First-principles data

- CaDyS2 [Fd-3m]: r2SCAN (remark: 4f moments left out) total magnetization per formula unit 0.00 μ_B
- Al<sub>2</sub>SiTe [I-42d]: HSE06+D3 total magnetization per formula unit 0.00 μ_B
- Ca8Mn15CoSb16 [Cm]: r²SCAN+rVV10 total magnetization per formula unit 7.41 μ_B
- VMoS<sub>3</sub>Se [P3m1]: LDA total magnetization per formula unit 0.00 μ_B
- NiLiNaCsO<sub>2</sub> [I-4m2]: AM05 (remark: another spin order may be lower) total magnetization per formula unit 1.00 μ_B
- In2GaAlP4 [I-42m]: r2SCAN total magnetization per formula unit 0.00 μ_B
- In<sub>16</sub>CdCa<sub>7</sub>O<sub>32</sub> [P-43m]: r²SCANh total magnetization per formula unit 0.00 μ_B
- ZrCu2Hg [Fm-3m]: r²SCAN+rVV10 total magnetization per formula unit 0.00 μ_B
- MnMgY<sub>2</sub>C [P4/mmm]: r2SCAN total magnetization per formula unit 0.00 μ_B
- ErBaP<sub>2</sub>O<sub>8</sub> [P-3m1]: r2SCAN (remark: another spin order may be lower) total magnetization per formula unit 4.00 μ_B
- CuAs<sub>2</sub>O<sub>6</sub> [P-1]: WC (remark: another spin order may be lower) total magnetization per formula unit 1.00 μ_B
- NbHgO<sub>3</sub> [C2/m]: r²SCAN+D4 total magnetization per formula unit 0.00 μ_B
- AgYF<sub>4</sub> [Cm]: r2SCAN total magnetization per formula unit 0.00 μ_B
- SrC<sub>3</sub>Br [P-3m1]: r2SCAN total magnetization per formula unit 0.00 μ_B
- FeRb<sub>2</sub>Ge<sub>2</sub>O<sub>6</sub> [C222<sub>1</sub>]: r2SCAN (remark: another spin order may be lower) total magnetization per formula unit 4.00 μ_B
- YSi<sub>2</sub>N<sub>3</sub> [P-31m]: r2SCAN total magnetization per formula unit 0.00 μ_B